Task: estimate the r2SCAN result for Y2CuTiS5 in Cmc2_1, no. 36.
Answer: E_hull 67 meV per atom, cohesive energy 5.31 eV per atom and density 4.43 g cm⁻³

Task: estimate the r2SCAN result for Ba3O(CO4) in I4/mcm, no. 140.
Answer: E_hull 57 meV per atom, cohesive energy 5.63 eV per atom and density 6.04 g cm⁻³

Task: estimate the r2SCAN+U result for NaCr(CO3)2 in R-3.
Answer: E_hull 0.0 meV per atom and density 3.19 g cm⁻³

Task: estimate the r2SCAN result for Y(SH)S in P2_1/m, no. 11.
Answer: E_hull 7 meV per atom, cohesive energy 4.65 eV per atom and density 3.33 g cm⁻³